Calculated properties

tetragonal LaRhPdSbAs (space group #129) by DFT-r2SCAN => resistivity times mean free path along worst axis 22.5 ×10⁻¹⁶ Ω m²
tetragonal La2TiPd3As4 (space group #115) by DFT-r2SCAN => resistivity times mean free path along worst axis 135 ×10⁻¹⁶ Ω m², spin polarisation of current -18 %
tetragonal CaLa2MgFe (space group #123) by DFT-r2SCAN => resistivity times mean free path along worst axis 61.3 ×10⁻¹⁶ Ω m²
orthorhombic CaMg5Rh6 (space group #71) by DFT-r2SCAN => resistivity times mean free path along worst axis 11.5 ×10⁻¹⁶ Ω m²
ScNi2Al5 (space group I4/mmm) by DFT-r2SCAN => resistivity times mean free path along worst axis 19.7 ×10⁻¹⁶ Ω m²
monoclinic Pd8TeSe2 (space group #12) by DFT-r2SCAN => resistivity times mean free path along worst axis 20.5 ×10⁻¹⁶ Ω m²
orthorhombic Ca2NiCu2 (space group #71) by DFT-r2SCAN => resistivity times mean free path along worst axis 19.5 ×10⁻¹⁶ Ω m²
tetragonal Ti2Pd2Cu2InAl (space group #115) by DFT-r2SCAN => resistivity times mean free path along worst axis 20.3 ×10⁻¹⁶ Ω m²
orthorhombic NbVW6 (space group #65) by DFT-r2SCAN => resistivity times mean free path along worst axis 11.4 ×10⁻¹⁶ Ω m²
tetragonal CaPt2Sn2 (space group #129) by DFT-r2SCAN => resistivity times mean free path along worst axis 43.8 ×10⁻¹⁶ Ω m²
orthorhombic TiTa2Si6 (space group #21) by DFT-r2SCAN => resistivity times mean free path along worst axis 24.6 ×10⁻¹⁶ Ω m²